HSE06 with spin–orbit coupling run on Hg0.25Zn0.6875Cd0.0625S0.5Se0.5–Cd0.8125Mg0.1875S0.5625Se0.4375 heterointerface (substrate: InP(001)) finished: CBO (second layer − the first layer) = 0.097 eV, VBO (first layer − the second layer) = 0.403 eV, calculated bandgap of the first layer = 1.565 eV, calculated bandgap of the second layer = 2.065 eV
r2SCAN with spin–orbit coupling run on RbPaBi2 (R-3m) finished: valence-band spin splitting = 0.00 meV, valence-band spin-splitting strength αv = 0.00 eV Å, spin-splitting energy ΔE (CB) = 0.00 meV, coefficient α of the linear-in-k spin splitting in the conduction band = 0.00 eV Å
r2SCAN run on IrSn2 intermetallic (Fm-3m), (110) plane strained biaxially by -1.5% finished: mass per unit volume = 11.15 g/cm³, mean NN distance = 2.733 angstrom, d_min(Ir–first shell) = 2.733 angstrom, maximum first-shell bond length around iridium = 2.766 angstrom, perpendicular strain ε⊥ along the (110) normal = 1.820 %
r2SCAN run on Sr2Pd5Ga4 intermetallic (Fmmm) finished: V/N = 19.7 Å³/atom
r2SCAN run on Ba6SrCa5 (Cmmm) finished: rms Fermi velocity ⟨v_F²⟩^(1/2) = 3.27 ×10⁵ m/s, maximum plasma frequency = 1.90 eV
r2SCAN run on SbAs7O20 (P1) finished: bulk modulus = 94 GPa
r2SCAN run on Zr2N (P42/mnm) finished: E_form = -1.38 eV/atom
PET-OMat-S (machine-learned potential) run on MgZrIrIn intermetallic (F-43m), +3% biaxial strain parallel to (001), zero out-of-plane strain finished: lowest q = 0 optical phonon frequency ν_opt (minus sign if imaginary) = 103.8 cm-1